Computed values

cubic La<sub>4</sub>AsN<sub>3</sub> (space group Pm-3m) by PBEsol+D3(BJ) (remark: doubtful: it includes the strain energy of another functional's geometry) → energy of mixing from LaN and LaAs in the Fm-3m structure 341.1 meV/atom